First-principles data

Within r2SCAN+rVV10, Al(HPO4)(H2PO4)·H2O (P21/c) is found to have a ΔE<sub>hull</sub> of 0.0 meV per atom, a cohesive energy of 4.84 eV/atom and a density of 2.58 g cm⁻³.
K<sub>3</sub>Nb<sub>2</sub>AsSe<sub>11</sub> (Cc) (structure relaxed with r2SCAN+rVV10) was studied in mBJ, where its calculated minimum vertical gap between the valence and conduction bands equals 1.63 eV.
Within r2SCAN+rVV10, glassy SiN (atomic ratio Si:N = 64:36, ρ = 2.550 g/cm³) (remark: a learned potential made the glass; this method failed its lab check; its conductivities tend to be low) is found to have a k<sub>AF</sub> (T = 600 K) of 1.05 W m-1 K-1.
Within PBEsol, Ta<sub>3</sub>Cr<sub>5</sub> (Cmmm) (+3% [010] uniaxial strain) is found to have a near-Fermi-level density of states (DOS, window half-width ≈ 0.2 eV) of 0.677 states/eV per atom, a strain energy of 7.377 meV per atom and a σ<sub>uniaxial</sub> (tensile > 0) of 5.820 GPa.
BiSbO<sub>4</sub> (P-1) was studied in r2SCAN, where its lattice thermal conductivity κ<sub>a</sub> at 300 K from r2SCAN BTE calculations equals 2.72 W m-1 K-1, its b-axis lattice thermal conductivity at 300 K from the Boltzmann transport equation with r2SCAN equals 2.25 W m-1 K-1, its lattice thermal conductivity κ<sub>L</sub> in the c direction at 300 K from the phonon BTE with the r2SCAN functional equals 2.93 W m-1 K-1, its phonon mean free path at 50% cumulative lattice thermal conductivity at 300 K (BTE, r2SCAN) equals 31.3 nm, its isotopically pure average lattice thermal conductivity at 300 K (r2SCAN, BTE) equals 2.60 W m-1 K-1 and its Γ<sub>4ph</sub>/Γ<sub>total</sub> of heat-carrying phonons at 300 K (r2SCAN, BTE) equals 9.2 %.
Within r2SCAN+rVV10 with HSE06 band edges, Ge vacancy in GeSb2Te4 (R3m) (in the growth that favours it most) (remark: further charges may be stable) is found to have a formation energy for E<sub>F</sub> in the middle of the band gap of 0.07 eV.
Tl4SbBr7 (C2/m) was studied in r2SCAN+rVV10, where its ΔE<sub>hull</sub> equals 63 meV per atom, its cohesive energy equals 2.69 eV/atom, its density equals 5.89 g cm⁻³ and its formation energy with SOC equals -0.748 eV/atom.
KUCl<sub>6</sub> (C2) was studied in r2SCAN+U shifted to the HSE06 gap, where its long-wavelength refractive index equals 1.67, its electronic contribution to the dielectric constant equals 2.79, its index of refraction n for 589 nm light equals 1.71, its long-wavelength birefringence equals 0.010, its birefringence at 589 nm equals 0.011 and its Abbe number V<sub>d</sub> equals 22.
Cs<sub>3</sub>SrCu<sub>2</sub>Br<sub>9</sub> (P-3m1) was studied in r2SCAN+rVV10, where its ab-plane hole mass equals 1.3 m_e and its c-axis hole effective mass equals 2.6 m_e.
NbMnSi (P4/nmm) was studied in r2SCAN, where its unsigned quadrupole coupling constant (QCC) of Mn equals 21.8 MHz, its highest ν<sub>NQR</sub>(Mn) equals 6.53 MHz, its silicon electric field gradient (V<sub>zz</sub>) equals -0.86 ×10²¹ V/m² and its η<sub>Q</sub>(Si) equals 0.00.
Within HSE06, zinc-blende BeSe (F-43m) (biaxially strained by +2.4% in the (111) plane, cell otherwise fixed) is found to have a calculated electronic band gap of 3.50 eV. In experiments on unstrained BeSe (F-43m), the band gap is 4.2 eV.
Ag3InGa2Se6 (I-4) was studied in r2SCAN+rVV10 shifted to the HSE06 gap, where its n<sub>⊥c</sub> (λ = 589 nm) equals 3.00 and its refractive index along the c axis at 589 nm equals 2.87.
K3AlSb2 (Ibam) was studied in r2SCAN+rVV10, where its unsigned quadrupole coupling constant (QCC) of Sb equals 223 MHz and its highest ν<sub>NQR</sub>(Sb) equals 66.1 MHz.
Nb<sub>2</sub>Ni<sub>4</sub>Zn<sub>3</sub> (P-3m1) was studied in r2SCAN, where its NN Ni–Ni separation equals 2.41 Å, its distance between the nearest niobium and nickel atoms equals 2.49 Å and its distance between the nearest nickel and zinc atoms equals 2.49 Å.
Within r2SCAN, Y<sub>3</sub>GaC (Pm-3m) is found to have a formation energy per atom of -0.60 eV/atom.
Sc2Zn3In3 (Pm) was studied in r2SCAN, where its intensity reflection coefficient at 450 nm equals 54 %, its intensity reflection coefficient at 550 nm equals 61 %, its intensity reflection coefficient at 633 nm equals 60 % and its intensity reflection coefficient at 650 nm equals 60 %.